Calculations on W4Nb4Ta (No. 139) with r2SCAN meta-GGA yield a conventional cell volume of 304.9 Å³ and a number of atoms in the cell of 18. With GFN1-xTB (tight binding), we obtain for GeSi4 (R3m) a cell volume V (hexagonal axes) of 672.4 Å³ and a number of atoms in the cell of 30. Calculations on SrLiAs (No. 194) with DFT-LDA yield a unit cell volume of 133.7 Å³ and a number of atoms in the cell of 6. Calculations on Al2ScBN4 (No. 38) with PBE+D3(BJ) yield a unit cell volume (Z = 4) of 428.4 Å³ and a volume per atom of 13.39 Å³. Calculations on rock-salt NbN with DFT (PBE) yield a unit-cell volume (8 atoms) of 87.23 Å³ and a volume per atom of 10.90 Å³. With SevenNet-l3i5 (machine-learned potential), we obtain for AuMgKSe2 (No. 13) a unit-cell volume (10 atoms) of 288.8 Å³ and a volume per atom of 28.88 Å³. With TM, we obtain for LaZnGa2Al4 (P4/mmm) a unit-cell volume of 150.2 Å³ and a number of atoms in the cell of 8. Calculations on Mg2GeO4 (No. 122) with HSE06 hybrid DFT yield a unit-cell volume of 339.3 Å³ and a number of formula units Z of 4. Calculations on Ti3NbSi2 (Cmmm) with DFT (PBEsol) yield a volume of the unit cell (24 atoms) of 367.7 Å³. Calculations on CsRb2CrCl6 (P21/c) with r²SCAN+U+rVV10 yield a unit-cell volume of 625.2 Å³ and a number of atoms in the cell of 20. Calculations on RhPuP (No. 194) with r2SCAN meta-GGA yield a unit-cell volume of 111.9 Å³ and a number of atoms in the cell of 6. Calculations on HfSi6CGe6 (No. 8) with r2SCAN meta-GGA yield a unit-cell volume of 545.5 Å³ and a number of formula units Z of 2.